DFT results

When BeHgCuSe3 (Imm2) is calculated with r2SCAN, the unit-cell volume is 261.2 Å³ and the number of atoms in the cell is 12.